Calculated properties

Q: What does r2SCAN meta-GGA give for antiperovskite Ca3BiN?
A: The formation energy relative to the convex hull is 0.0 meV/atom, the atomisation energy per atom is 3.88 eV atom⁻¹, the density ρ is 4.89 g/cm³ and the E_form (SOC) is -1.199 eV atom⁻¹.

Task: estimate the r2SCAN+rVV10 result for Cl2 F1 Ga1 [Pnna].
Answer: formation energy relative to the convex hull 57 meV/atom, atomisation energy per atom 3.47 eV atom⁻¹ and density ρ 2.76 g/cm³